DFT results

DFT (r2SCAN) run on TbNi4B [No. 191] finished: energy of the highest-frequency phonon mode = 79 meV